First-principles data

r2SCAN predicts that La₆N₃SeS₂ in C2/m, no. 12 has a hull distance of 17 meV per atom, a cohesive energy of the solid of 5.82 eV per atom, a total DOS at the Fermi energy of 0.41 per eV per atom, a band value of the electronic specific heat coefficient of 11.6 mJ/(mol K²) and a mass per unit volume of 6.33 g/cm³. r2SCAN gives Sc₄NiRh₃ in P4/mmm, no. 123 a hull distance of 7 meV per atom, a cohesive energy of the solid of 5.55 eV per atom, a total DOS at the Fermi energy of 0.48 per eV per atom, a band value of the electronic specific heat coefficient of 9.12 mJ/(mol K²) and a mass per unit volume of 6.96 g/cm³. r2SCAN gives La₂NiCuGe₂ in P6̄m2, no. 187 a hull distance of 9 meV per atom, a cohesive energy of the solid of 4.77 eV per atom, a total DOS at the Fermi energy of 0.41 per eV per atom, a band value of the electronic specific heat coefficient of 5.76 mJ/(mol K²) and a mass per unit volume of 6.96 g/cm³. r2SCAN+rVV10 predicts that Nb2NiSe6 in C2/m has a hull distance of 14 meV per atom, a cohesive energy of the solid of 4.64 eV per atom, a total DOS at the Fermi energy of 0.20 per eV per atom, a band value of the electronic specific heat coefficient of 4.23 mJ/(mol K²) and a mass per unit volume of 6.09 g/cm³. r2SCAN gives rock-salt PaAs a hull distance of 0.0 meV per atom, a cohesive energy of the solid of 5.83 eV per atom, a total DOS at the Fermi energy of 0.82 per eV per atom, a band value of the electronic specific heat coefficient of 3.86 mJ/(mol K²), a mass per unit volume of 10.52 g/cm³ and a formation energy per atom including spin-orbit coupling of -1.238 eV per atom. r2SCAN predicts that Ti₁₂AuSn₃ in Pmmm, no. 47 has a hull distance of 12 meV per atom, a cohesive energy of the solid of 4.68 eV per atom, a total DOS at the Fermi energy of 0.84 per eV per atom, a band value of the electronic specific heat coefficient of 31.5 mJ/(mol K²), a mass per unit volume of 6.64 g/cm³ and a formation energy per atom including spin-orbit coupling of -0.352 eV per atom. r2SCAN gives Nb4MnSi in P4/mcc a hull distance of 96 meV per atom, a cohesive energy of the solid of 5.85 eV per atom, a total DOS at the Fermi energy of 0.92 per eV per atom, a band value of the electronic specific heat coefficient of 12.96 mJ/(mol K²) and a mass per unit volume of 7.65 g/cm³. r2SCAN+rVV10 predicts that spinel Yb₂CdSe₄ has a hull distance of 66 meV per atom, a cohesive energy of the solid of 3.90 eV per atom, a total DOS at the Fermi energy of 0.52 per eV per atom, a band value of the electronic specific heat coefficient of 8.54 mJ/(mol K²), a mass per unit volume of 6.64 g/cm³ and a formation energy per atom including spin-orbit coupling of -1.548 eV per atom. Experiment gives it a density of 6.6 g/cm³ (spinel). r2SCAN predicts that Sc₂ZrCu₃Al₃ in Amm2, no. 38 has a hull distance of 1 meV per atom, a cohesive energy of the solid of 4.51 eV per atom, a total DOS at the Fermi energy of 0.50 per eV per atom, a band value of the electronic specific heat coefficient of 10.62 mJ/(mol K²) and a mass per unit volume of 5.05 g/cm³. r2SCAN predicts that Sc₄Co₂PtZn in R3̄m, no. 166 has a hull distance of 21 meV per atom, a cohesive energy of the solid of 4.68 eV per atom, a total DOS at the Fermi energy of 0.49 per eV per atom, a band value of the electronic specific heat coefficient of 9.28 mJ/(mol K²), a mass per unit volume of 6.85 g/cm³ and a formation energy per atom including spin-orbit coupling of -0.593 eV per atom. r2SCAN gives NbVGe₂Sb₂ in P4mm, no. 99 a hull distance of 35 meV per atom, a cohesive energy of the solid of 4.25 eV per atom, a total DOS at the Fermi energy of 0.25 per eV per atom, a band value of the electronic specific heat coefficient of 3.54 mJ/(mol K²), a mass per unit volume of 8.09 g/cm³ and a formation energy per atom including spin-orbit coupling of -0.262 eV per atom. r2SCAN predicts that Y3AgIn3 in C2/m has a hull distance of 18 meV per atom, a cohesive energy of the solid of 3.76 eV per atom, a total DOS at the Fermi energy of 0.59 per eV per atom, a band value of the electronic specific heat coefficient of 9.73 mJ/(mol K²) and a mass per unit volume of 6.47 g/cm³. r2SCAN predicts that FeCo₈Ir₂ in C2/m, no. 12 has a hull distance of 64 meV per atom, a cohesive energy of the solid of 5.14 eV per atom, a total DOS at the Fermi energy of 0.75 per eV per atom, a band value of the electronic specific heat coefficient of 19.6 mJ/(mol K²), a mass per unit volume of 11.72 g/cm³ and a formation energy per atom including spin-orbit coupling of 0.018 eV per atom. r2SCAN predicts that Fe₃AlGe in R3̄m, no. 166 has a hull distance of 86 meV per atom, a cohesive energy of the solid of 4.36 eV per atom, a total DOS at the Fermi energy of 0.30 per eV per atom, a band value of the electronic specific heat coefficient of 3.50 mJ/(mol K²) and a mass per unit volume of 6.48 g/cm³. r2SCAN predicts that CaLaAuZn in F-43m has a hull distance of 31 meV per atom, a cohesive energy of the solid of 3.31 eV per atom, a total DOS at the Fermi energy of 0.64 per eV per atom, a band value of the electronic specific heat coefficient of 6.00 mJ/(mol K²), a mass per unit volume of 7.26 g/cm³ and a formation energy per atom including spin-orbit coupling of -0.597 eV per atom. r2SCAN predicts that Mg2Au3Al2 in C2/m has a hull distance of 69 meV per atom, a cohesive energy of the solid of 3.47 eV per atom, a total DOS at the Fermi energy of 0.32 per eV per atom, a band value of the electronic specific heat coefficient of 5.25 mJ/(mol K²), a mass per unit volume of 9.09 g/cm³ and a formation energy per atom including spin-orbit coupling of -0.511 eV per atom.